Simulation summary

- W4SeTe7 in Pm, #6: r2SCAN+D3(BJ) unit cell volume (12 atoms) 305.5 Å³, volume per atom 25.46 Å³
- Lu2YSiC in Cmcm: r2SCAN unit cell volume 411.2 Å³, number of formula units Z 4
- Cd3S2Te in P3m1, #156: Stillinger-Weber (force field) unit cell volume (6 atoms) 165.6 Å³
- Ag6Cu in R-3, #148: r2SCAN unit cell volume (hexagonal axes, 21 atoms) 346.7 Å³
- PbZnS2 in P3m1, #156: PET-MAD-S 1.6 (machine-learned potential) unit cell volume (Z = 1) 105.1 Å³
- HfNbTaTiC4 in P-1, #2: PET-MAD-S 1.6 (machine-learned potential) unit cell volume 179.1 Å³, number of formula units Z 2, volume per atom 11.19 Å³
- Tl3NbS4 in I-43m: PBEsol unit cell volume (Z = 2) 435.3 Å³
- GdGaAl3 in I4mm, #107: HSE03 unit cell volume (10 atoms) 197.0 Å³